Simulation summary

We ran HSE06 + SOC on holes in In2AlN3 in Cmc21 and found that its Seebeck coefficient (1e+18 cm⁻³ doping, 300 K) is 624 uV/K, its Seebeck coefficient (1e+19 cm⁻³ doping, 300 K) is 428 uV/K, its Seebeck coefficient (1e+20 cm⁻³ doping, 300 K) is 241 uV/K and its Seebeck coefficient (1e+21 cm⁻³ doping, 300 K) is 101 uV/K.

We ran r2SCAN + SOC on electrons in YRh3Si2 in P6/mmm (remark: The undoped crystal's own electrons and holes change the coefficient by 10 μV/K or more up to 10²¹ per cm³ at 300 K, up to 10²¹ at 600 K and up to 10²¹ at 900 K, and the second set's often at heavier doping and lower temperature too. Those values hang on the overlap, and on giving electrons and holes the same relaxation time. HSE06 gives these bands no gap) and found that its Seebeck coefficient (1e+18 cm⁻³ doping, 300 K) is -3 uV/K, its Seebeck coefficient (1e+19 cm⁻³ doping, 300 K) is -3 uV/K, its Seebeck coefficient (1e+20 cm⁻³ doping, 300 K) is -4 uV/K and its Seebeck coefficient (1e+21 cm⁻³ doping, 300 K) is -5 uV/K.

We ran r2SCAN + SOC on holes in TaCu3Te4 in P-43m, #215 (remark: The undoped crystal's own electrons and holes change the coefficient by 10 μV/K or more up to 10¹⁸ per cm³ at 900 K, and the second set's often at heavier doping and lower temperature too. Those values hang on the gap, and on giving electrons and holes the same relaxation time. r2SCAN usually makes a gap too narrow. HSE06 gives these bands a gap of 1.58 eV) and found that its Seebeck coefficient (1e+18 cm⁻³ doping, 300 K) is 454 uV/K, its Seebeck coefficient (1e+19 cm⁻³ doping, 300 K) is 261 uV/K, its Seebeck coefficient (1e+20 cm⁻³ doping, 300 K) is 104 uV/K and its Seebeck coefficient (1e+21 cm⁻³ doping, 300 K) is 47 uV/K.

When electrons in orthorhombic SnSe in Pnma, #62 is calculated with r2SCAN + SOC (remark: The undoped crystal's own electrons and holes change the coefficient by 10 μV/K or more up to 10¹⁸ per cm³ at 900 K, and the second set's often at heavier doping and lower temperature too. Those values hang on the gap, and on giving electrons and holes the same relaxation time. r2SCAN usually makes a gap too narrow. HSE06 gives these bands a gap of 1.01 eV), the Seebeck coefficient (1e+18 cm⁻³ doping, 300 K) is -381 uV/K, the Seebeck coefficient (1e+19 cm⁻³ doping, 300 K) is -194 uV/K, the Seebeck coefficient (1e+20 cm⁻³ doping, 300 K) is -101 uV/K and the Seebeck coefficient (1e+21 cm⁻³ doping, 300 K) is -36 uV/K.

When holes in CaPb3 in Pm-3m is calculated with r2SCAN + SOC (remark: The undoped crystal's own electrons and holes change the coefficient by 10 μV/K or more up to 10²⁰ per cm³ at 300 K, up to 10²¹ at 600 K and up to 10²¹ at 900 K, and the second set's often at heavier doping and lower temperature too. Those values, of which some even have their sign reversed, hang on the overlap, and on giving electrons and holes the same relaxation time. r2SCAN can close a real gap. HSE06 gives these bands no gap), the Seebeck coefficient (1e+18 cm⁻³ doping, 300 K) is -16 uV/K, the Seebeck coefficient (1e+19 cm⁻³ doping, 300 K) is -16 uV/K, the Seebeck coefficient (1e+20 cm⁻³ doping, 300 K) is -15 uV/K and the Seebeck coefficient (1e+21 cm⁻³ doping, 300 K) is 9 uV/K.

When holes in Au3AgS2 in R-3m, #166 is calculated with HSE06 + SOC, the Seebeck coefficient (1e+18 cm⁻³ doping, 300 K) is 419 uV/K, the Seebeck coefficient (1e+19 cm⁻³ doping, 300 K) is 240 uV/K, the Seebeck coefficient (1e+20 cm⁻³ doping, 300 K) is 136 uV/K and the Seebeck coefficient (1e+21 cm⁻³ doping, 300 K) is 87 uV/K.

We ran HSE06 + SOC on holes in SrSiN2 in P2_1/c, #14 and found that its Seebeck coefficient (1e+18 cm⁻³ doping, 300 K) is 558 uV/K, its Seebeck coefficient (1e+19 cm⁻³ doping, 300 K) is 361 uV/K, its Seebeck coefficient (1e+20 cm⁻³ doping, 300 K) is 182 uV/K and its Seebeck coefficient (1e+21 cm⁻³ doping, 300 K) is 78 uV/K.

When electrons in ordered Sr0.5Ca1.5Si in Pmc2_1, #26 is calculated with r2SCAN + SOC (remark: The undoped crystal's own electrons and holes change the coefficient by 10 μV/K or more up to 10¹⁹ per cm³ at 900 K, and the second set's often at heavier doping and lower temperature too. Those values hang on the gap, and on giving electrons and holes the same relaxation time. r2SCAN usually makes a gap too narrow. HSE06 gives these bands a gap of 0.81 eV), the Seebeck coefficient (1e+18 cm⁻³ doping, 300 K) is -364 uV/K, the Seebeck coefficient (1e+19 cm⁻³ doping, 300 K) is -178 uV/K, the Seebeck coefficient (1e+20 cm⁻³ doping, 300 K) is -60 uV/K and the Seebeck coefficient (1e+21 cm⁻³ doping, 300 K) is -42 uV/K.

We ran HSE06 + SOC on holes in Ag2HgSiS4 in Pmn21 and found that its Seebeck coefficient (1e+18 cm⁻³ doping, 300 K) is 500 uV/K, its Seebeck coefficient (1e+19 cm⁻³ doping, 300 K) is 305 uV/K, its Seebeck coefficient (1e+20 cm⁻³ doping, 300 K) is 132 uV/K and its Seebeck coefficient (1e+21 cm⁻³ doping, 300 K) is 54 uV/K.

We ran HSE06 + SOC on holes in ordered Mg0.5Cd0.5S in Cm, #8 and found that its Seebeck coefficient (1e+18 cm⁻³ doping, 300 K) is 554 uV/K, its Seebeck coefficient (1e+19 cm⁻³ doping, 300 K) is 359 uV/K, its Seebeck coefficient (1e+20 cm⁻³ doping, 300 K) is 189 uV/K and its Seebeck coefficient (1e+21 cm⁻³ doping, 300 K) is 88 uV/K.

When electrons in Ta3LiO8 in C2/c, #15 is calculated with HSE06 + SOC, the Seebeck coefficient (1e+18 cm⁻³ doping, 300 K) is -595 uV/K, the Seebeck coefficient (1e+19 cm⁻³ doping, 300 K) is -397 uV/K, the Seebeck coefficient (1e+20 cm⁻³ doping, 300 K) is -207 uV/K and the Seebeck coefficient (1e+21 cm⁻³ doping, 300 K) is -58 uV/K.

When holes in CaPdBN in P4/nmm is calculated with r2SCAN + SOC (remark: The undoped crystal's own electrons and holes change the coefficient by 10 μV/K or more up to 10²⁰ per cm³ at 300 K, up to 10²¹ at 600 K and up to 10²¹ at 900 K, and the second set's often at heavier doping and lower temperature too. Those values, of which some even have their sign reversed, hang on the overlap, and on giving electrons and holes the same relaxation time. r2SCAN can close a real gap. HSE06 gives these bands no gap), the Seebeck coefficient (1e+18 cm⁻³ doping, 300 K) is -3 uV/K, the Seebeck coefficient (1e+19 cm⁻³ doping, 300 K) is -2 uV/K, the Seebeck coefficient (1e+20 cm⁻³ doping, 300 K) is 5 uV/K and the Seebeck coefficient (1e+21 cm⁻³ doping, 300 K) is 35 uV/K.

We ran r2SCAN + SOC on electrons in Bi3ScS6 in P21/m (remark: The undoped crystal's own electrons and holes change the coefficient by 10 μV/K or more up to 10¹⁹ per cm³ at 900 K, and the second set's often at heavier doping and lower temperature too. Those values hang on the gap, and on giving electrons and holes the same relaxation time. r2SCAN usually makes a gap too narrow. HSE06 gives these bands a gap of 1.07 eV) and found that its Seebeck coefficient (1e+18 cm⁻³ doping, 300 K) is -474 uV/K, its Seebeck coefficient (1e+19 cm⁻³ doping, 300 K) is -282 uV/K and its Seebeck coefficient (1e+20 cm⁻³ doping, 300 K) is -126 uV/K.

We ran HSE06 + SOC on electrons in RhInBa3O6 in R-3c, #167 and found that its Seebeck coefficient (1e+18 cm⁻³ doping, 300 K) is -390 uV/K, its Seebeck coefficient (1e+19 cm⁻³ doping, 300 K) is -201 uV/K and its Seebeck coefficient (1e+20 cm⁻³ doping, 300 K) is -67 uV/K.

When electrons in H-LaBO3 in P21/m is calculated with r2SCAN + SOC, the Seebeck coefficient (1e+18 cm⁻³ doping, 300 K) is -663 uV/K, the Seebeck coefficient (1e+19 cm⁻³ doping, 300 K) is -465 uV/K, the Seebeck coefficient (1e+20 cm⁻³ doping, 300 K) is -269 uV/K and the Seebeck coefficient (1e+21 cm⁻³ doping, 300 K) is -100 uV/K.

We ran r2SCAN + SOC on holes in NaZn2HP2O8 in P-1, #2 (remark: The holes are so heavy that they may hop rather than move in bands, which the calculation assumes) and found that its Seebeck coefficient (1e+18 cm⁻³ doping, 300 K) is 735 uV/K, its Seebeck coefficient (1e+19 cm⁻³ doping, 300 K) is 536 uV/K, its Seebeck coefficient (1e+20 cm⁻³ doping, 300 K) is 338 uV/K and its Seebeck coefficient (1e+21 cm⁻³ doping, 300 K) is 139 uV/K.

When electrons in Al2GaN3 in Cm, #8 is calculated with r2SCAN + SOC, the Seebeck coefficient (1e+18 cm⁻³ doping, 300 K) is -328 uV/K, the Seebeck coefficient (1e+19 cm⁻³ doping, 300 K) is -148 uV/K and the Seebeck coefficient (1e+20 cm⁻³ doping, 300 K) is -40 uV/K.

When holes in InCa2N in Cmcm, #63 is calculated with HSE06 + SOC, the Seebeck coefficient (1e+18 cm⁻³ doping, 300 K) is 16 uV/K, the Seebeck coefficient (1e+19 cm⁻³ doping, 300 K) is 16 uV/K, the Seebeck coefficient (1e+20 cm⁻³ doping, 300 K) is 15 uV/K and the Seebeck coefficient (1e+21 cm⁻³ doping, 300 K) is 9 uV/K.

When electrons in vlodavetsite (Ca2Al(SO4)2ClF2·4H2O) is calculated with HSE06 + SOC, the Seebeck coefficient (1e+18 cm⁻³ doping, 300 K) is -406 uV/K, the Seebeck coefficient (1e+19 cm⁻³ doping, 300 K) is -215 uV/K and the Seebeck coefficient (1e+20 cm⁻³ doping, 300 K) is -70 uV/K.

When holes in CaZnGe in P63/mmc is calculated with r2SCAN + SOC (remark: The undoped crystal's own electrons and holes change the coefficient by 10 μV/K or more up to 10²⁰ per cm³ at 300 K, up to 10²⁰ at 600 K and up to 10²⁰ at 900 K, and the second set's often at heavier doping and lower temperature too. Those values, of which some even have their sign reversed, hang on the overlap, and on giving electrons and holes the same relaxation time. r2SCAN can close a real gap. HSE06 gives these bands no gap), the Seebeck coefficient (1e+18 cm⁻³ doping, 300 K) is -25 uV/K, the Seebeck coefficient (1e+19 cm⁻³ doping, 300 K) is -23 uV/K and the Seebeck coefficient (1e+21 cm⁻³ doping, 300 K) is 12 uV/K.

We ran HSE06 + SOC on holes in Ca2(SO3)(SO4) in P-1 (remark: The holes are so heavy that they may hop rather than move in bands, which the calculation assumes) and found that its Seebeck coefficient (1e+18 cm⁻³ doping, 300 K) is 690 uV/K, its Seebeck coefficient (1e+19 cm⁻³ doping, 300 K) is 492 uV/K, its Seebeck coefficient (1e+20 cm⁻³ doping, 300 K) is 295 uV/K and its Seebeck coefficient (1e+21 cm⁻³ doping, 300 K) is 105 uV/K.

When holes in Na2SO4-III is calculated with HSE06 + SOC, the Seebeck coefficient (1e+18 cm⁻³ doping, 300 K) is 653 uV/K, the Seebeck coefficient (1e+19 cm⁻³ doping, 300 K) is 455 uV/K, the Seebeck coefficient (1e+20 cm⁻³ doping, 300 K) is 262 uV/K and the Seebeck coefficient (1e+21 cm⁻³ doping, 300 K) is 102 uV/K.

When holes in Cu2InGaS4 in I-4 is calculated with HSE06 + SOC, the Seebeck coefficient (1e+18 cm⁻³ doping, 300 K) is 614 uV/K, the Seebeck coefficient (1e+19 cm⁻³ doping, 300 K) is 416 uV/K, the Seebeck coefficient (1e+20 cm⁻³ doping, 300 K) is 224 uV/K and the Seebeck coefficient (1e+21 cm⁻³ doping, 300 K) is 73 uV/K.

We ran r2SCAN + SOC on electrons in Ca6HfS8 in Fm-3m and found that its Seebeck coefficient (1e+18 cm⁻³ doping, 300 K) is -518 uV/K, its Seebeck coefficient (1e+19 cm⁻³ doping, 300 K) is -323 uV/K, its Seebeck coefficient (1e+20 cm⁻³ doping, 300 K) is -151 uV/K and its Seebeck coefficient (1e+21 cm⁻³ doping, 300 K) is -47 uV/K.